C (space group Fd-3m), Ga on C's site / HSE06 / ZPL position for electron capture by a center of charge 0: 4.24 eV / mean phonon energy ħω for electron capture at q = 0: 137 meV
zirconium(IV) oxide (space group Pca2_1), Gd incorporated on the Zr sublattice (Gd_Zr) / r2SCAN with HSE06 band edges / ZPL position for electron capture by a center of charge 0: 4.77 eV / reorganisation energy λ for electron capture by a centre of charge 0: 1.07 eV / mean phonon energy ħω for electron capture at q = 0: 55 meV / Huang–Rhys factor (lower bound) for electron capture in the 0 charge state: 19.6 / classical electron capture barrier for charge state 0: 3.18 eV / peak emission energy E_em for electron capture at charge 0 (if radiative): 3.70 eV